DFT results

Calculations on Mn2CrGe [F-43m] with r²SCAN yield a plasma frequency ω_p of 3.86 eV, a Fermi velocity v_F (rms) of 4.28 ×10⁵ m/s, a bulk resistivity × electron mean free path of 14.9 ×10⁻¹⁶ Ω m² and a charge-current spin polarization P_j of -38 %.